Within derived from the filling of voids (a learned potential's choice of filling), rhombohedral GdV(BO3)2 (space group R-3) (element: Li) is found to have a Li insertion capacity of 81 mAh/g.
SmCrO4 (space group I41/amd) was studied in r2SCAN+U, where its Li insertion capacity equals 98 mAh/g and its average Li insertion potential equals 2.49 V.